Calculated properties

Task: estimate the r²SCAN result for PtAuAl (Cmme, no. 67) ((2+2) SL).
Answer: incompressibility 171 GPa

Q: What does rVV10 give for Nb5Se2 (I4/mmm)?
A: The incompressibility is 81 GPa.